monoclinic Sr2Lu4ZnO9 (#12) was studied in r2SCAN, where its unit cell volume equals 439.0 Å³, its number of formula units Z equals 2 and its volume per atom equals 13.72 Å³.
β-gallium(III) selenide was studied in PBEsol, where its unit cell volume equals 486.5 Å³ and its number of atoms in the cell equals 20.
orthorhombic Li3RhH4 (#47) was studied in r2SCAN, where its unit cell volume (8 atoms) equals 62.88 Å³.
rhombohedral Hf2ZrN2 (#160) was studied in PBE, where its unit cell volume (hexagonal axes, Z = 3) equals 213.3 Å³.
rhombohedral Pb4ZnSe3Te2 (#166) was studied in PBEsol, where its conventional cell volume (hexagonal axes) equals 841.3 Å³, its number of atoms in the cell equals 30 and its volume per atom equals 28.04 Å³.
trigonal MgCu2F6 (#162) was studied in r2SCAN, where its unit cell volume equals 98.18 Å³ and its number of atoms in the cell equals 9.
monoclinic MgSnBi2 (#10) was studied in r2SCAN+rVV10, where its unit cell volume equals 284.4 Å³, its number of atoms in the cell equals 8 and its volume per atom equals 35.55 Å³.
Within AM05, LaAuZn2In (F222) is found to have a unit cell volume of 409.7 Å³, a number of formula units Z of 4 and a volume per atom of 20.48 Å³.